DFT results

Calculations on Rb<sub>3</sub>Ti<sub>2</sub>Cl<sub>9</sub>(021) (Cmc2<sub>1</sub>, #36) (Rb<sub>2</sub>Cl<sub>6</sub>-terminated, with Ti beneath and, on the other side, Rb-terminated, with Cl beneath) with r2SCAN+U+rVV10 yield a surface energy averaged over both terminations of 0.25 J/m², a lowest empty surface level below the bottom of the conduction band of 0.14 eV and a half the trace of the mean surface stress tensor (tensile positive) of 0.1 N/m.
Calculations on Ca<sub>2</sub>Ni<sub>15</sub>Zn<sub>2</sub> (R-3m, #166) with r2SCAN yield an electric field gradient (EFG) V<sub>zz</sub> at calcium nuclei of 1.98 ×10²¹ V/m², a Ca quadrupolar asymmetry parameter η<sub>Q</sub> of 0.00, a modulus of the calcium nuclear quadrupole coupling e²Qq/h of 1.95 MHz, a highest pure quadrupole resonance frequency of calcium of 0.419 MHz, an electric field gradient (EFG) V<sub>zz</sub> at zinc nuclei of 4.40 ×10²¹ V/m² and a Zn quadrupolar asymmetry parameter η<sub>Q</sub> of 0.00.
With r2SCAN+rVV10 shifted to the HSE06 gap, we obtain for C<sub>22</sub>H<sub>44</sub>N<sub>2</sub>O<sub>4</sub> (P-1, #2) a threshold energy for direct absorption of 1 per micrometer of 7.11 eV, a computed absorption onset energy minus bandgap of 0.28 eV, a threshold energy for direct absorption of 10 per micrometer of 7.19 eV, an α<sub>direct</sub> at λ = 589 nm of 0.00 per μm and a η<sub>max</sub> of an ideal 0.5 μm thick solar cell (direct transitions only) of 0.0 %.
With PBEsol, we obtain for Ga2BP3 (Cmc21) (-1.5% uniaxial strain along [010]) a lowest optical-branch frequency at the BZ center (negative for an imaginary mode) of 95.30 cm-1, an average electronic part of the relative permittivity of 10.97 and a n<sub>avg</sub> (long-wavelength limit, mean over directions) of 3.312.